Calculated properties

## Ti<sub>3</sub>RhN in Pm-3m
r²SCAN results
E_above_hull: 79 meV per atom
energy of cohesion: 5.98 eV/atom
D(E<sub>F</sub>): 0.66 per eV per atom
bare electronic specific heat coefficient γ: 7.75 mJ/(mol K²)
ρ: 6.41 g/cm^3

## NbCoNi in Cmcm
r²SCAN results
E_above_hull: 58 meV per atom
energy of cohesion: 5.39 eV/atom
D(E<sub>F</sub>): 0.49 per eV per atom
bare electronic specific heat coefficient γ: 3.45 mJ/(mol K²)
ρ: 8.94 g/cm^3

## Zr2NiGa2 in C2/m
r²SCAN results
E_above_hull: 51 meV per atom
energy of cohesion: 5.00 eV/atom
D(E<sub>F</sub>): 0.75 per eV per atom
bare electronic specific heat coefficient γ: 8.90 mJ/(mol K²)
ρ: 7.35 g/cm^3

## olivine-type LiNiAsO<sub>4</sub>
r2SCAN+U results
constant-volume heat capacity (Cv, 50 K): 14.0 J/(mol K)
constant-volume heat capacity (Cv, 100 K): 49.7 J/(mol K)
constant-volume heat capacity (Cv, 200 K): 100.8 J/(mol K)
constant-volume heat capacity (Cv, 298 K): 128.1 J/(mol K)
constant-volume heat capacity (Cv, 600 K): 158.9 J/(mol K)
constant-volume heat capacity (Cv, 1000 K): 168.7 J/(mol K)

## a-Sn<sub>23.7</sub>Si<sub>9.7</sub>O<sub>66.7</sub>
r2SCAN+rVV10 results
remark: a learned potential made the glass
phonon entropy at room temperature: 2.20 k_B per atom
ZPE: 78.9 meV per atom

## LaRhH<sub>6</sub> in R-3m
PBEsol results
entropy S at T = 298.15 K: 106.40 J/(mol K)

## HfTa2TiO8 in P2/m
PBEsol+DMFT results
linear specific heat coefficient γ: 37.81 mJ/(mol K²)

## ZrTi<sub>3</sub>N<sub>4</sub> in Pm-3m
r²SCAN results
E_above_hull: 74 meV per atom
energy of cohesion: 6.73 eV/atom
D(E<sub>F</sub>): 0.41 per eV per atom
bare electronic specific heat coefficient γ: 7.76 mJ/(mol K²)
ρ: 5.89 g/cm^3

## Mg<sub>4</sub>TaPd<sub>5</sub> in P4/mmm
r²SCAN results
E_above_hull: 40 meV per atom
energy of cohesion: 4.14 eV/atom
D(E<sub>F</sub>): 0.36 per eV per atom
bare electronic specific heat coefficient γ: 8.6 mJ/(mol K²)
ρ: 8.56 g/cm^3
formation energy with SOC: -0.605 eV/atom

## amorphous germanium-antimony-tellurium (10 at.% Ge, 36 at.% Sb and 54 at.% Te)
r2SCAN+rVV10 results
remark: a learned potential made the glass
phonon entropy at room temperature: 5.97 k_B per atom
ZPE: 17.7 meV per atom

## ScPtIn in P-62m
r²SCAN results
vibrational contribution to the entropy at 50 K: 17.1 J/(mol K)
vibrational contribution to the entropy at 100 K: 47.1 J/(mol K)
vibrational contribution to the entropy at 200 K: 90.6 J/(mol K)
vibrational contribution to the entropy at 298 K: 118.8 J/(mol K)
vibrational contribution to the entropy at 600 K: 170.1 J/(mol K)
vibrational contribution to the entropy at 1000 K: 208.2 J/(mol K)

## TaPt<sub>5</sub>Cu<sub>2</sub> in I4/mmm
r²SCAN results
E_above_hull: 7 meV per atom
energy of cohesion: 6.00 eV/atom
D(E<sub>F</sub>): 0.35 per eV per atom
bare electronic specific heat coefficient γ: 6.64 mJ/(mol K²)
ρ: 18.33 g/cm^3
formation energy with SOC: -0.466 eV/atom

## Ti<sub>2</sub>InGa in P4/mmm
PBEsol+DMFT results
linear specific heat coefficient γ: 9.640 mJ/(mol K²)

## Sc<sub>3</sub>Co<sub>2</sub>In<sub>4</sub> in P-6
r²SCAN results
E_above_hull: 14 meV per atom
energy of cohesion: 3.86 eV/atom
D(E<sub>F</sub>): 0.42 per eV per atom
bare electronic specific heat coefficient γ: 8.91 mJ/(mol K²)
ρ: 6.86 g/cm^3

## Mg2Cu3Zn in R-3m
r²SCAN results
E_above_hull: 0.0 meV per atom
energy of cohesion: 2.94 eV/atom
D(E<sub>F</sub>): 0.36 per eV per atom
bare electronic specific heat coefficient γ: 5.16 mJ/(mol K²)
ρ: 5.84 g/cm^3

## ZnMn<sub>2</sub>O<sub>6</sub> in P-31m
r2SCAN+U results
E_above_hull: 182 meV per atom
D(E<sub>F</sub>): 0.26 per eV per atom
bare electronic specific heat coefficient γ: 5.58 mJ/(mol K²)
ρ: 5.13 g/cm^3

## Ni(O<sub>2</sub>)<sub>2</sub>(SO<sub>4</sub>)<sub>2</sub> in P-1
r2SCAN+rVV10 results
E_above_hull: 80 meV per atom
energy of cohesion: 3.88 eV/atom
D(E<sub>F</sub>): 0.48 per eV per atom
bare electronic specific heat coefficient γ: 16.9 mJ/(mol K²)
ρ: 2.69 g/cm^3

## La<sub>3</sub>Co<sub>4</sub>Sn<sub>4</sub> in I-43m
r²SCAN results
E_above_hull: 170 meV per atom
energy of cohesion: 4.35 eV/atom
D(E<sub>F</sub>): 0.43 per eV per atom
bare electronic specific heat coefficient γ: 11.1 mJ/(mol K²)
ρ: 7.65 g/cm^3
formation energy with SOC: -0.379 eV/atom

## C<sub>4</sub>H<sub>14</sub>F<sub>2</sub>N<sub>2</sub>O<sub>10</sub>P<sub>2</sub>U<sub>2</sub> in P-1
r2SCAN+rVV10 results
vibrational contribution to the entropy at 50 K: 58 J/(mol K)
vibrational contribution to the entropy at 100 K: 155 J/(mol K)
vibrational contribution to the entropy at 200 K: 335 J/(mol K)
vibrational contribution to the entropy at 298 K: 479 J/(mol K)
vibrational contribution to the entropy at 600 K: 835 J/(mol K)
vibrational contribution to the entropy at 1000 K: 1177 J/(mol K)

## Ca<sub>3</sub>Ag<sub>3</sub>SbAs<sub>2</sub> in P-62m
r²SCAN results
E_above_hull: 0.0 meV per atom
energy of cohesion: 3.45 eV/atom
D(E<sub>F</sub>): 0.003 per eV per atom
bare electronic specific heat coefficient γ: 0.072 mJ/(mol K²)
ρ: 5.88 g/cm^3
formation energy with SOC: -0.874 eV/atom

## Co<sub>2</sub>NiSi<sub>3</sub>P<sub>6</sub> in C2, -1.2% (010) biaxial strain
PBEsol+DMFT results
linear specific heat coefficient γ: 16.26 mJ/(mol K²)

## Pb2SnGeS5 in Cmc21
r2SCAN+rVV10 results
E_above_hull: 49 meV per atom
energy of cohesion: 3.76 eV/atom
D(E<sub>F</sub>): 0.04 per eV per atom
bare electronic specific heat coefficient γ: 0.81 mJ/(mol K²)
ρ: 5.80 g/cm^3
formation energy with SOC: -0.466 eV/atom

## TiV<sub>2</sub>Mo in F-43m
PBEsol+DMFT results
linear specific heat coefficient γ: 25.584 mJ/(mol K²)

## NaBaP<sub>3</sub>O<sub>6</sub>N<sub>3</sub>H<sub>3</sub> in C2/m
r²SCAN results
constant-volume heat capacity (Cv, 50 K): 49 J/(mol K)
constant-volume heat capacity (Cv, 100 K): 109 J/(mol K)
constant-volume heat capacity (Cv, 200 K): 190 J/(mol K)
constant-volume heat capacity (Cv, 298 K): 245 J/(mol K)
constant-volume heat capacity (Cv, 600 K): 333 J/(mol K)
constant-volume heat capacity (Cv, 1000 K): 376 J/(mol K)